First-principles data

trigonal Ra$_2$NH [P$\bar{3}$m1] by r2SCAN+rVV10 → average atomic basin volume of radium from Bader analysis 32.2 Å^3, average atomic basin volume of nitrogen from Bader analysis 19.3 Å^3, average atomic basin volume of hydrogen from Bader analysis 14.9 Å^3